DFT (PBEsol) run on Si7Sn (Cmm2) finished: Debye temperature from elastic constants = 423.2 K
r²SCAN+rVV10 run on IrTe2/monolayer MoS2 finished: contact work function = 5.097 eV
DFT (r2SCAN) run on trilithium tantalate (C2/m) finished: static ε_r = 36
DFT (r2SCAN) run on CoGaPtTi (F-43m) finished: mean atomic volume = 14 Å^3/atom
HSE06+BSE run on F3LiSn (R3m) finished: electron–hole binding energy of the lowest direct excitonic state = 0.631 eV, energy of the lowest optically active exciton = 4.436 eV, n_BSE(589 nm) = 1.992
r²SCAN and HSE06 run on CaCu2La2O6 (I4/mmm) finished: wavenumber ν̃ of the most intense IR line = 251 1/cm, IR intensity of the most intense mode = 2313 km/mol, total intensity of the IR-active modes = 8124 km/mol, largest ω_LO among the polar modes = 716 1/cm
N12 run on C2H4N2NiS4 (P21/c) finished: computed energy band gap = 1.2 eV
DFT (r2SCAN) run on AlPtYb (Pnma) finished: d_NN(Pt–Al) = 2.57 Å, d_NN(Yb–Pt) = 2.91 Å